First-principles data

r²SCAN+rVV10 with HSE06 band edges predicts that Pd(001) on BaO(001) (rock salt structure) has an electron barrier height of 1.57 eV.
r²SCAN+rVV10 with HSE06 band edges predicts that Im-3m Na(100) on P4/nmm AcOCl(001) (remark: this method failed a lab check: a barrier's change between two metals on one substrate) has an electron barrier height of 0.43 eV and a hole barrier height of 5.26 eV.
r²SCAN with HSE06 band edges gives the 4H-SiC(0001)–PtCoO2 interface (remark: this method failed its lab check) an electron barrier height of 2.22 eV and a hole barrier height of 0.92 eV.
r²SCAN with HSE06 band edges predicts that Ta2C on Si(110) (remark: this method failed its lab check) has an electron barrier height of 0.36 eV and a hole barrier height of 0.76 eV.
r²SCAN+rVV10 with HSE06 band edges predicts that ML GaSe contacted by Ti3C2Cl2 (remark: this method failed a lab check: a barrier's change between two contacts, against spectra) has an electron barrier height of 1.25 eV and a hole barrier height of 1.738 eV.
r²SCAN with HSE06 band edges gives the AlSb(110)–Tl interface (remark: this method failed a lab check: a barrier's change between two contacts on one III–V crystal; this method failed a lab check: a barrier's change between two nitrides or other such compounds on Si or Ge) an electron barrier height of 1.17 eV and a hole barrier height of 0.41 eV.
r²SCAN+rVV10 with HSE06 band edges gives the RuAl(110)/Zr-terminated SrZrO3(010) interface an electron barrier height of 1.82 eV.
DFT-r2SCAN predicts that Au/GaAs junction, Au(001) on GaAs(001), with Ge_Ga at the interface (1.56×10¹⁴/cm²) (remark: an idealized interface; this method failed its lab check on Si and Ge) has a Schottky barrier height for electrons of 0.47 eV and a p-type SBH of 0.49 eV.